Calculated properties

Formula & Space group & System & Theory & Result \\
\hline
orthorhombic AlTaGe & Fdd2 & - & r²SCAN & stiffness coefficient c11 318 GPa; stiffness coefficient c12 105 GPa; stiffness coefficient c13 46.7 GPa; stiffness coefficient c22 418 GPa; stiffness coefficient c23 39.7 GPa; stiffness coefficient c33 329 GPa \\
CuMnO2 & C2/m & at 600 K & r2SCAN+U & frequency ω at which the normalized cumulative κL reaches 50% 69 cm-1; frequency ω at which the normalized cumulative κL reaches 90% 253 cm-1 \\